Cs2Ba2AsSb (space group P4mm) / TM / volume of the unit cell: 285.1 Å³ / number of formula units Z: 1
InGa5B2As8 (space group R3m) / hybrid DFT (HSE06) / unit cell volume (hexagonal axes): 1018 Å³ / number of formula units Z: 3
La2WMoN6 (space group R3) / DFT (r2SCAN) / unit cell volume (hexagonal axes): 394.2 Å³ / number of atoms in the cell: 30
Ca3InO (space group Pm-3m) / hybrid DFT (HSE06) / cell volume (5 atoms): 116.4 Å³